Computed values

Task: estimate the r2SCAN meta-GGA result for FeSrTeO6 (No. 5).
Answer: unit cell volume 246.1 Å³, number of atoms in the cell 18 and volume per atom 13.67 Å³